Computed values

Task: estimate the DFT-PBE result for cubic AuCa2N [Fm-3m].
Answer: volume of the conventional unit cell 314.7 Å³ and number of atoms in the cell 16